{"compound": "Ba2PdPtIn4", "space_group": "Amm2", "method": "PBEsol + SOC", "superconducting Tc for a Coulomb pseudopotential of 0.10 [K]": 0.00, "superconducting Tc for a Coulomb pseudopotential of 0.16 [K]": 0.00}